{"compound": "Sc4CN3", "space_group": "P4/mmm, tetragonal", "system": "partner: GaN(10-10)", "method": "r2SCAN with HSE06's edges", "Schottky barrier for electrons against GaN(10−10) by r2SCAN with HSE06's edges [eV]": 0.83, "Schottky barrier for holes against GaN(10−10) by r2SCAN with HSE06's edges [eV]": 2.37}